| Formula | Symmetry | Theory | Result |
|---|---|---|---|
| La6P2NTe3 | #12 | r2SCAN+rVV10 | energy above hull 70 meV/atom; cohesive energy 5.52 eV/atom; states at Fermi level 0.47 per eV per atom; unenhanced Sommerfeld coefficient 13.2 mJ/(mol K²); density 6.24 g/cm³; formation energy with spin-orbit coupling -1.789 eV/atom |
| Ta2ULiN4 | #10 | DFT-r2SCAN | energy above hull 48 meV/atom; cohesive energy 6.63 eV/atom; states at Fermi level 0.31 per eV per atom; unenhanced Sommerfeld coefficient 5.76 mJ/(mol K²); density 12.2 g/cm³; formation energy with spin-orbit coupling -1.380 eV/atom |
| Zn2Pt8Fe | #12 | DFT-r2SCAN | energy above hull 59 meV/atom; cohesive energy 5.14 eV/atom; states at Fermi level 0.80 per eV per atom; unenhanced Sommerfeld coefficient 20.8 mJ/(mol K²); density 17.89 g/cm³; formation energy with spin-orbit coupling -0.297 eV/atom |
| TiMn7Ca7SrO22 | #8 | r2SCAN+U | energy above hull 89 meV/atom; states at Fermi level 0.05 per eV per atom; unenhanced Sommerfeld coefficient 4.9 mJ/(mol K²); density 4.41 g/cm³ |
| SnPdSr4 | #15 | DFT-r2SCAN | energy above hull 86 meV/atom; cohesive energy 2.95 eV/atom; states at Fermi level 0.55 per eV per atom; unenhanced Sommerfeld coefficient 7.74 mJ/(mol K²); density 4.17 g/cm³; formation energy with spin-orbit coupling -0.521 eV/atom |
| Al4Nb2Zr | #139 | DFT-r2SCAN | energy above hull 22 meV/atom; cohesive energy 5.17 eV/atom; states at Fermi level 0.20 per eV per atom; unenhanced Sommerfeld coefficient 3.29 mJ/(mol K²); density 5.20 g/cm³ |
| Ag2K2Br5 | #123 | r2SCAN+rVV10 | energy above hull 37 meV/atom; cohesive energy 2.80 eV/atom; states at Fermi level 0.21 per eV per atom; unenhanced Sommerfeld coefficient 4.50 mJ/(mol K²); density 4.14 g/cm³ |
| Nb2ScSr3O9 | #164 | DFT-r2SCAN | energy above hull 21 meV/atom; cohesive energy 6.48 eV/atom; states at Fermi level 0.23 per eV per atom; unenhanced Sommerfeld coefficient 8.0 mJ/(mol K²); density 5.34 g/cm³ |